Within r²SCAN, Hf3IrN (Cmcm) is found to have a reflectance at 450 nm of 43 %, a reflectance at 550 nm of 49 %, a reflectance at 633 nm of 52 % and a reflectance at 650 nm of 54 %.
Ge$_2$LaRu (Pnma, orthorhombic) was studied in r²SCAN, where its reflectance at 450 nm equals 45 %, its reflectance at 550 nm equals 47 %, its reflectance at 633 nm equals 51 % and its reflectance at 650 nm equals 51 %.
Zr2MoNi (P4/mmm) was studied in r²SCAN, where its reflectance at 450 nm equals 50 %, its reflectance at 550 nm equals 56 %, its reflectance at 633 nm equals 58 % and its reflectance at 650 nm equals 58 %.
Within r²SCAN, Ba4Pt2Ga3 (C2/m) is found to have a reflectance at 450 nm of 40 %, a reflectance at 550 nm of 52 %, a reflectance at 633 nm of 53 % and a reflectance at 650 nm of 54 %.
Within r²SCAN, Ga$_3$La$_3$Rh$_2$ (P$\bar{6}$2m, hexagonal) is found to have a reflectance at 450 nm of 47 %, a reflectance at 550 nm of 57 %, a reflectance at 633 nm of 58 % and a reflectance at 650 nm of 59 %.
Ga$_5$LaZn$_2$ (Immm, orthorhombic) was studied in r²SCAN, where its reflectance at 450 nm equals 71 %, its reflectance at 550 nm equals 73 %, its reflectance at 633 nm equals 74 % and its reflectance at 650 nm equals 74 %.
Within r²SCAN, AsHf$_2$Ni (P2$_1$/m, monoclinic) is found to have a reflectance at 450 nm of 39 %, a reflectance at 550 nm of 42 %, a reflectance at 633 nm of 45 % and a reflectance at 650 nm of 45 %.
Within r²SCAN, AuY$_2$Zn (Pm, monoclinic) is found to have a reflectance at 450 nm of 44 %, a reflectance at 550 nm of 59 %, a reflectance at 633 nm of 59 % and a reflectance at 650 nm of 60 %.
Within r²SCAN, Pd$_6$RhZn$_5$ (Cmmm, orthorhombic) is found to have a reflectance at 450 nm of 57 %, a reflectance at 550 nm of 60 %, a reflectance at 633 nm of 63 % and a reflectance at 650 nm of 64 %.
AlCr$_2$ (I4/mmm, tetragonal) was studied in r²SCAN, where its reflectance at 450 nm equals 53 %, its reflectance at 550 nm equals 51 %, its reflectance at 633 nm equals 50 % and its reflectance at 650 nm equals 51 %.
Mn$_3$Mo$_4$ (P6/mmm, hexagonal) was studied in r²SCAN, where its reflectance at 450 nm equals 57 %, its reflectance at 550 nm equals 60 %, its reflectance at 633 nm equals 63 % and its reflectance at 650 nm equals 63 %.
Within r²SCAN, Mo$_2$SiV (Ama2, orthorhombic) is found to have a reflectance at 450 nm of 59 %, a reflectance at 550 nm of 60 %, a reflectance at 633 nm of 62 % and a reflectance at 650 nm of 61 %.
Within r²SCAN, InMg$_2$SiSr (I4mm, tetragonal) is found to have a reflectance at 450 nm of 47 %, a reflectance at 550 nm of 53 %, a reflectance at 633 nm of 54 % and a reflectance at 650 nm of 53 %.
As$_4$MgRh$_3$Sr$_2$ (P$\bar{4}$m2, tetragonal) was studied in r²SCAN, where its reflectance at 450 nm equals 21 %, its reflectance at 550 nm equals 41 %, its reflectance at 633 nm equals 57 % and its reflectance at 650 nm equals 59 %.
Within r²SCAN, CuMnZn$_4$ (P4/mmm, tetragonal) is found to have a reflectance at 450 nm of 54 %, a reflectance at 550 nm of 59 %, a reflectance at 633 nm of 61 % and a reflectance at 650 nm of 61 %.
CuPZr (P$\bar{6}$m2, hexagonal) was studied in r²SCAN, where its reflectance at 450 nm equals 49 %, its reflectance at 550 nm equals 49 %, its reflectance at 633 nm equals 51 % and its reflectance at 650 nm equals 51 %.